| Crystal | Symmetry | Theory | Result |
|---|---|---|---|
| Ge7C | Pm | HSE12s | unit-cell volume (Z = 1) 157.8 Å³; volume per atom 19.72 Å³ |
| rhombohedral Al3Hf2Mo | R-3m, rhombohedral | r2SCAN | volume of the unit cell (hexagonal axes, 18 atoms) 313.9 Å³ |